Calculated properties

Calculations on amorphous Sb36Te28Ge19S17 with r2SCAN+rVV10 (remark: a learned potential made the glass; this method failed its lab check; its conductivities tend to be low) yield an AF thermal conductivity at 100 K of 0.136 W/mK, an AF thermal conductivity at 150 K of 0.143 W/mK, an AF thermal conductivity at 200 K of 0.145 W/mK, an AF thermal conductivity at 250 K of 0.147 W/mK, an AF thermal conductivity at 400 K of 0.148 W/mK and an AF thermal conductivity at 500 K of 0.148 W/mK.
With r2SCAN+rVV10, we obtain for amorphous Te84Sb16 (remark: a learned potential made the glass; this method failed its lab check; its conductivities tend to be low) an AF thermal conductivity at 100 K of 0.145 W/mK, an AF thermal conductivity at 150 K of 0.151 W/mK, an AF thermal conductivity at 200 K of 0.153 W/mK, an AF thermal conductivity at 250 K of 0.154 W/mK, an AF thermal conductivity at 400 K of 0.155 W/mK and an AF thermal conductivity at 500 K of 0.155 W/mK.
With r2SCAN+rVV10, we obtain for amorphous Si0.78La0.22O1.47N0.28 (remark: a learned potential made the glass; this method failed its lab check; its conductivities tend to be low) an AF thermal conductivity at 600 K of 0.892 W/mK.
With r2SCAN+rVV10, we obtain for amorphous Al54Mg24Si17B5 oxide (remark: a learned potential made the glass; this method failed its lab check; its conductivities tend to be low) an AF thermal conductivity at 600 K of 1.52 W/mK.
With r2SCAN+rVV10, we obtain for amorphous ZrO2-Al2O3-TiO2 (molar ratio 74.2:12.4:13.5) (remark: a learned potential made the glass; this method failed its lab check; its conductivities tend to be low) an AF thermal conductivity at 100 K of 0.477 W/mK, an AF thermal conductivity at 150 K of 0.699 W/mK, an AF thermal conductivity at 200 K of 0.863 W/mK, an AF thermal conductivity at 250 K of 0.980 W/mK, an AF thermal conductivity at 400 K of 1.17 W/mK and an AF thermal conductivity at 500 K of 1.23 W/mK.
With r2SCAN+rVV10, we obtain for amorphous Si81Ca19 oxynitride with 14% N (remark: a learned potential made the glass; this method failed its lab check; its conductivities tend to be low) an AF thermal conductivity at 600 K of 1.05 W/mK.
Calculations on amorphous Lu48Zr45Ta7 oxide with r2SCAN+rVV10 (remark: a learned potential made the glass; this method failed its lab check; its conductivities tend to be low) yield an AF thermal conductivity at 600 K of 0.905 W/mK.